Calculated properties

NiMoO4 (nickel molybdate) in Cmcm, #63, (110)-oriented surface, terminated by O over Mo and 3 O by r²SCAN+U => surface energy 0.86 J/m2
MnTi(PO4)2 in P21/m, #11, calculated at 600 K by r²SCAN+U => lattice thermal conductivity (a) 3.1 W/(m K), lattice thermal conductivity (b) 2.9 W/(m K), lattice thermal conductivity (c) 2.9 W/(m K)